Calculated properties

compound, symmetry, functional, result
CsIrSi, No. 129, PBE, unit cell volume 214.9 Å³; number of formula units Z 2; volume per atom 35.82 Å³
AgNaSn₂Cl₆, No. 146, SevenNet-0 (machine-learned potential), cell volume (hexagonal axes) 888.4 Å³; number of formula units Z 3
La6IrCo, R-3, r2SCAN, unit-cell volume (hexagonal axes) 821.7 Å³; number of formula units Z 3
3R-niobium diselenide, No. 160, r²SCAN+D3(BJ), "cell volume (hexagonal axes, 9 atoms) 198.4 Å³"
CaTi₂In₄, No. 139, HISS, unit cell volume 308.3 Å³; number of atoms in the cell 14; volume per atom 22.02 Å³
LuBi3O4Se2, Amm2, HSE06+D3, volume of the unit cell 343.4 Å³; number of formula units Z 2; volume per atom 17.17 Å³
Mg₂PbGeAs₄, No. 82, SCAN+rVV10, volume of the conventional unit cell (Z = 2) 423.9 Å³
RbIn₂Cl₂F₅, No. 139, r2SCAN, unit-cell volume (20 atoms) 418.2 Å³; volume per atom 20.91 Å³